Calculated properties

Formula & Space group & Functional & Remark & Magnetic moment [μB per atom] \\
\hline
Sc$_3$CuZn$_3$ & Imm2 & r2SCAN & - & 0.11 \\
K$_2$EuGeSe$_5$ & P2$_1$/c & LAK & - & 0.78 \\
K2NaP & P63/mmc & r2SCAN & - & 0.00 \\
Rb$_5$Pu$_3$O$_{12}$ & P-62m & r2SCAN & - & 0.25 \\
CrHfTaC$_3$ & Imm2 & r2SCAN & - & 0.40 \\
γ2-Cr$_5$Al$_8$ & - & r2SCAN & - & 0.14 \\
Cs$_3$Ba$_2$CeO$_6$ & C2/m & r2SCAN & - & 0.08 \\
Ni5Rh2Pt2 & C2/m & r2SCAN & - & 0.79 \\
chalcopyrite CuFeS$_2$ & - & revPBE+D3 & D3 may have made this false; in its own antiferromagnetic order & 0.00 \\
Cd$_3$Br$_2$ & Fddd & r2SCAN+D4 & - & 0.00 \\
BiHgO$_3$ & R-3c & r2SCAN+rVV10 & - & 0.00 \\
LuTaOs$_4$Sn$_2$ & P4/mmm & r2SCAN & - & 0.00 \\